Pd4S (space group I4/mmm); r2SCAN; unit cell volume 159.2 Å³; number of atoms in the cell 10; volume per atom 15.92 Å³
cubic CaYAuAg (space group No. 216); rev-vdW-DF2; unit cell volume (16 atoms) 371.8 Å³
HfO2 (space group P42/nmc); PBEsol+SOC; unit cell volume (Z = 2) 64.82 Å³; volume per atom 10.80 Å³
trigonal Li2SiTeO6 (space group No. 163); r2SCAN; unit cell volume 195.8 Å³; number of formula units Z 2
tetragonal Ta3NbC4 (space group No. 123); PBEsol; unit cell volume 87.79 Å³; number of atoms in the cell 8
rhombohedral Sn5Ge3O12 (space group No. 148); r2SCAN; unit cell volume (hexagonal axes, 120 atoms) 1918 Å³; volume per atom 15.98 Å³
C2H12F6N6Ti (space group C2/m); HSE06+D3(BJ); unit cell volume 528.9 Å³; number of formula units Z 2
cubic sodium monoxide (Na2O) (space group No. 224); r2SCAN; unit cell volume 124.1 Å³; number of formula units Z 2; volume per atom 20.68 Å³
orthorhombic aluminium(II) oxide (AlO) (space group No. 71); r2SCAN; unit cell volume 100.0 Å³; number of atoms in the cell 8
Ag2MoO4 (space group Fd-3m); B3LYP; unit cell volume 859.0 Å³; number of formula units Z 8
orthorhombic Mg2CrSO8 (space group No. 38); LDA; unit cell volume (24 atoms) 266.0 Å³
cubic YMn7O12 (space group No. 204); r2SCAN; unit cell volume (40 atoms) 405.6 Å³
tetragonal dipotassium monoxide (K2O) (space group No. 136); PBEsol; unit cell volume (Z = 2) 152.4 Å³; volume per atom 25.40 Å³
Mn2P2S3Se3 (space group Cm); LDA; unit cell volume 406.1 Å³; number of atoms in the cell 20
rhombohedral Ti5V6O16 (space group No. 166); r²SCAN+U; unit cell volume (hexagonal axes) 913.7 Å³; number of atoms in the cell 81; volume per atom 11.28 Å³
Rb (space group Im-3m); r²SCAN0; unit cell volume (2 atoms) 191.9 Å³; volume per atom 95.97 Å³
cubic Ba2ZrSnO6 (space group No. 225); MACE-MPA-0+D3(BJ) (machine-learned potential); unit cell volume (40 atoms) 589.4 Å³; volume per atom 14.73 Å³
Cs2GeCl5Br (space group I4mm); mBEEF; unit cell volume (18 atoms) 599.4 Å³; volume per atom 33.30 Å³
orthorhombic Ni4GeSi (space group No. 31); MACE-MPA-0 (machine-learned potential); unit cell volume 137.3 Å³; number of formula units Z 2; volume per atom 11.44 Å³
Al2Ti5N3 (space group R-3m); r2SCAN; unit cell volume (hexagonal axes, 30 atoms) 369.9 Å³
AgFeO2 (space group Pna21); r2SCAN; unit cell volume (Z = 4) 220.0 Å³; volume per atom 13.75 Å³
orthorhombic Sr2NiPt (space group No. 38); r2SCAN; unit cell volume 213.4 Å³; number of atoms in the cell 8
cubic Ca3GaO (space group No. 221); TM; unit cell volume (5 atoms) 108.4 Å³
monoclinic TiSnF6 (space group No. 12); r2SCAN; unit cell volume 280.0 Å³; number of atoms in the cell 16